With r²SCAN, we obtain for Mn₃CrS₆ in #148 (calculated at 600 K) (remark: metallic, and in good metals electrons carry most of the heat; the lattice part leaves out scattering by electrons, so may be too high) a lattice contribution to the thermal conductivity parallel to a of 1.4 W m⁻¹ K⁻¹, a κL along b of 1.4 W m⁻¹ K⁻¹ and a κ_lat (c axis) of 1.3 W m⁻¹ K⁻¹.
Calculations on the (10-12) surface of W5B2C4 in P63/mmc with r²SCAN yield an E_vac − EF of 4.81 eV.
With r²SCAN+rVV10, we obtain for zincblende InSb a bulk modulus of 46 GPa. In experiments on it, the bulk modulus is 46.9 GPa.
Calculations on C13H13ClN4O6 in P-1 with r²SCAN+rVV10 yield a me* (DOS) of 9.4 m0, a 300 K effective density of conduction-band states NC of 7.3e+20 cm^-3, an energy of the next conduction band above the lowest one of 0.00 eV, a hole effective mass mh* of 9.7 m0, a hole density-of-states effective mass of 10 m0 and a NV (300 K) of 8.4e+20 cm^-3.
With r²SCAN, we obtain for Fr₂TlNbO₄ in #82 a ΔEf of -2.07 eV atom⁻¹.
With r²SCAN, we obtain for CuMn(PO₄)₂ in #11 a magnetic moment of 0.00 μB per atom.
Calculations on GdAuAs₂ in #62 with r²SCAN yield a logarithmic derivative of the magnetic moment with respect to volume of 0.03 and a modulus of hydrostatic compression of 75.0 GPa.
Calculations on a Fe_Ga-Gaᵢ pair in hexagonal GaN with HSE (remark: Fe_Ga–Ga_i(+2) has rearranged away from the named sites) yield a defect magnetic moment μ in the q = +2 state of 4 μ_B.